## AuCd (CsCl type (B2), Pm-3m, 2 atoms per cell)
Measured results
volume of the conventional unit cell: 36.83 Å³